Simulation summary

r²SCAN predicts that pyrochlore Lu2V2O7 has a unit cell volume (88 atoms) of 969.8 Å³ and a volume per atom of 11.02 Å³. HISS gives Li3TaO4 (C2/m) a unit cell volume of 148.3 Å³, a number of formula units Z of 2 and a volume per atom of 9.272 Å³. r²SCAN gives Mg6CdZnSe8 (P4/mmm) a unit cell volume of 330.6 Å³ and a number of formula units Z of 1. GGA-PBEsol gives niobium gallium carbide MAX phase a unit cell volume (Z = 2) of 113.4 Å³ and a volume per atom of 14.18 Å³. PET-OMat-S (machine-learned potential) gives Tl2HfCl4I2 (C2/m) a unit cell volume of 636.5 Å³ and a number of atoms in the cell of 18. r²SCAN predicts that YAH (yttrium orthoaluminate) has a unit cell volume (Z = 2) of 117.5 Å³ and a volume per atom of 11.75 Å³. PET-OMat-S (machine-learned potential) gives TiTa (P-3m1, #164) a unit cell volume of 72.16 Å³, a number of atoms in the cell of 4 and a volume per atom of 18.04 Å³. GGA-PBE gives Tm2RuCo2Ga9 (Cmcm, #63) a unit cell volume of 897.1 Å³ and a number of formula units Z of 4. r2SCAN+U predicts that Ge2O (Immm, #71) has a unit cell volume of 248.2 Å³ and a number of atoms in the cell of 12. BEEF-vdW gives K4Cu3Ag (Pmm2, #25) a unit cell volume (Z = 1) of 284.4 Å³. GGA-PBE predicts that TiPt2 (P6422, #181) has a unit cell volume of 141.8 Å³ and a number of formula units Z of 3. SevenNet-0 (machine-learned potential) gives NaLuS2 (R-3m) a unit cell volume (hexagonal axes) of 263.7 Å³ and a number of formula units Z of 3. r²SCAN predicts that ScRu2Bi (Fm-3m, #225) has a unit cell volume (16 atoms) of 270.2 Å³. r²SCAN gives GaIn4As4N (Imm2) a unit cell volume (20 atoms) of 485.9 Å³. vdW-DF-cx gives MgCaS2 (R-3m, #166) a unit cell volume (hexagonal axes) of 242.6 Å³ and a number of atoms in the cell of 12. r2SCAN+U predicts that MnMo2O8 (P-1, #2) has a unit cell volume (Z = 1) of 122.4 Å³. r²SCAN gives La6Ru2Ir (C2/m) a unit cell volume of 514.4 Å³, a number of atoms in the cell of 18 and a volume per atom of 28.58 Å³. HSE06 gives α-Al2O3 (R-3c) a unit cell volume (hexagonal axes) of 253.8 Å³ and a number of atoms in the cell of 30. MACE-MPA-0+D3(BJ) (machine-learned potential) gives silver sulfide (P212121, #19) a unit cell volume (Z = 4) of 215.5 Å³. MACE-MPA-0 (machine-learned potential) gives Nb3Ir (Pm-3n) a unit cell volume of 138.9 Å³ and a number of formula units Z of 2. r²SCAN gives SrSnO3 (Imma) a unit cell volume of 265.3 Å³ and a number of formula units Z of 4. PET-OMat-S (machine-learned potential) gives RbNa2Ce3S6 (C2/m, #12) a unit cell volume of 652.9 Å³, a number of atoms in the cell of 24 and a volume per atom of 27.20 Å³. GGA-PBE gives tungsten triselenide (Pm-3m, #221) a unit cell volume of 120.8 Å³ and a number of atoms in the cell of 4. PET-OMat-S (machine-learned potential) gives TaAlN2 (P3m1) a unit cell volume of 47.50 Å³, a number of formula units Z of 1 and a volume per atom of 11.87 Å³. PET-OMat-S (machine-learned potential) gives HfMoCSi (R3m) a unit cell volume (hexagonal axes, Z = 3) of 171.7 Å³. MACE-MPA-0 (machine-learned potential) gives ScGaN2 (P3m1, #156) a unit cell volume (8 atoms) of 104.6 Å³. r²SCAN predicts that K2NiF4-type Sr2HfO4 has a unit cell volume (Z = 2) of 213.2 Å³ and a volume per atom of 15.23 Å³. LDA predicts that Cu2GaBSe4 (I-4) has a unit cell volume of 295.7 Å³ and a number of atoms in the cell of 16. GGA-PBEsol predicts that ZrPd3Ge2Si2 (Pm) has a unit cell volume (8 atoms) of 126.2 Å³ and a volume per atom of 15.78 Å³. r²SCAN gives Li2BeGeS4 (I-42m, #121) a unit cell volume (Z = 2) of 290.1 Å³. r²SCAN predicts that InTiS2 (R-3m, #166) has a unit cell volume (hexagonal axes, 12 atoms) of 256.3 Å³ and a volume per atom of 21.36 Å³. rev-vdW-DF2 predicts that InGaSeS (P-3m1, #164) has a unit cell volume of 207.6 Å³ and a number of formula units Z of 2.